Calculated properties

r2SCAN+rVV10 run on BaSr2Br6 in P-31m finished: unit cell volume = 353.3 Å³, number of atoms in the cell = 9
PBEsol run on Ba in Im-3m finished: conventional cell volume = 116.1 Å³, number of atoms in the cell = 2, volume per atom = 58.07 Å³
HSE06+D3 run on KC6O3NH4 in P21/c finished: cell volume (Z = 4) = 666.0 Å³
r2SCAN run on Ag2GaSn in P4/mmm finished: unit-cell volume = 77.59 Å³, number of atoms in the cell = 4, volume per atom = 19.40 Å³